crystal; space group; theory; result
MgCuBe; Imma; r2SCAN; unit cell volume (Z = 4) 152.5 Å³
Cs3GaTe4; Imm2; r2SCAN+rVV10; unit cell volume (Z = 2) 757.0 Å³
RbPd2P2; C2/c; r2SCAN; "conventional cell volume 472.6 Å³; number of atoms in the cell 20"
Ca2RuN2; I4/mmm; SevenNet-l3i5 (machine-learned potential); unit-cell volume (Z = 2) 162.3 Å³